Simulation summary

According to diffusion Monte Carlo on cohesion (with LDA's fixed nodes), SrCa2(CO3)3 (P31c) has an E_coh (DMC) of 5.92 eV per atom.